Calculated properties

Mg6Sr2BaN6 (P-31m, No. 162) by mBEEF -> unit cell volume 221.7 Å³, number of formula units Z 1